| Crystal | Space group | Theory | Result |
|---|---|---|---|
| HgBeSe2 | Pna21 | r2SCAN | explicit (electron-phonon) part of the temperature derivative of the energy gap at 300 K -0.23 meV/K; fixed-lattice el-ph contribution to ΔEg(ZPR) -73 meV; constant-volume vibrational band-gap renormalisation at 300 K -118 meV |
| CoIr₂S₅ | C2/c | r²SCAN+rVV10 | heat of formation -0.4 eV/atom |